Computed values

## trigonal Au₂Cu₉Pd (P3̄m1, no. 164)
DFT-HSE06 results
cell volume V (12 atoms): 158.1 Å³
volume per atom: 13.18 Å³